Simulation summary

[r²SCAN] In₃Ga in P4/mmm: elastic constant (C11) = 58.5 GPa, elastic constant (C12) = 33.9 GPa, elastic constant (C13) = 43.8 GPa, elastic constant (C33) = 42.7 GPa, elastic constant (C44) = 1.6 GPa, elastic constant (C66) = 4.1 GPa
[r²SCAN] LaCuInGa₂ in Imm2: elastic constant (C44) = 46.5 GPa, elastic constant (C55) = 62.0 GPa, elastic constant (C66) = 51.6 GPa
[r2SCAN+rVV10] Y₃SbAs₂ in Immm: elastic constant (C44) = 36.7 GPa, elastic constant (C55) = 79.6 GPa, elastic constant (C66) = 38.0 GPa
[r²SCAN] Sr₂InGe in Amm2: elastic constant (C11) = 80.1 GPa, elastic constant (C12) = 19.4 GPa, elastic constant (C13) = 19.0 GPa, elastic constant (C22) = 66.5 GPa, elastic constant (C23) = 16.7 GPa, elastic constant (C33) = 69.8 GPa
[r2SCAN+rVV10] Ba2PdSe in Cmcm: elastic constant (C44) = 17.7 GPa, elastic constant (C55) = 31.8 GPa, elastic constant (C66) = 12.8 GPa
[r²SCAN] Y₆P₃SeS₂ in C2/m: elastic constant (C11) = 200 GPa, elastic constant (C12) = 31.2 GPa, elastic constant (C13) = 35.5 GPa, elastic constant (C22) = 170 GPa, elastic constant (C23) = 73.3 GPa, elastic constant (C33) = 161 GPa
[r²SCAN] double perovskite Ca₂LaRuO₆: elastic constant (C44) = 49.7 GPa, elastic constant (C55) = 47.4 GPa, elastic constant (C66) = 63.5 GPa, elastic constant (C15) = -0.6 GPa, elastic constant (C25) = 25.5 GPa, elastic constant (C35) = -13.8 GPa
[r²SCAN] TaMoFe₄ in F4̄3m: elastic constant (C11) = 342 GPa, elastic constant (C12) = 135 GPa, elastic constant (C44) = 120 GPa
[r2SCAN+U+rVV10] FeBr₂ in C2/m (remark: elastically unstable): elastic constant (C44) = 4.8 GPa, elastic constant (C55) = 6.7 GPa, elastic constant (C66) = -7.0 GPa, elastic constant (C15) = -1.8 GPa, elastic constant (C25) = 1.8 GPa, elastic constant (C35) = -0.1 GPa
[r2SCAN+rVV10] C₁₆H₂₀Cu₂MgN₂O₂₂ in P1̄: elastic constant (C45) = 5.0 GPa, elastic constant (C46) = -3.1 GPa, elastic constant (C56) = -2.2 GPa
[r²SCAN] Mg₂Pt₃O₈ in R3̄m: elastic constant (C11) = 263 GPa, elastic constant (C12) = 105 GPa, elastic constant (C13) = 85.0 GPa, elastic constant (C33) = 235 GPa, elastic constant (C44) = 16.8 GPa, elastic constant (C14) = -0.6 GPa
[r²SCAN] ScZrNiIr in F4̄3m: elastic constant (C11) = 201 GPa, elastic constant (C12) = 137 GPa, elastic constant (C44) = 64.3 GPa
[r²SCAN] YNi₄Sn in F4̄3m: elastic constant (C11) = 201 GPa, elastic constant (C12) = 123 GPa, elastic constant (C44) = 56.6 GPa
[r2SCAN+rVV10] AgMnTe₂ in P2₁/m: elastic constant (C11) = 65.1 GPa, elastic constant (C12) = 29.1 GPa, elastic constant (C13) = 31.3 GPa, elastic constant (C22) = 53.2 GPa, elastic constant (C23) = 36.9 GPa, elastic constant (C33) = 68.4 GPa
[r²SCAN] monoclinic CaSi₂O₅: elastic constant (C11) = 276 GPa, elastic constant (C12) = 92.3 GPa, elastic constant (C13) = 95.8 GPa, elastic constant (C22) = 420 GPa, elastic constant (C23) = 120 GPa, elastic constant (C33) = 381 GPa
[r²SCAN] Zr₈Ru₃Zn in P4/mmm: elastic constant (C11) = 244 GPa, elastic constant (C12) = 80.7 GPa, elastic constant (C13) = 91.4 GPa, elastic constant (C33) = 178 GPa, elastic constant (C44) = 65.6 GPa, elastic constant (C66) = 42.7 GPa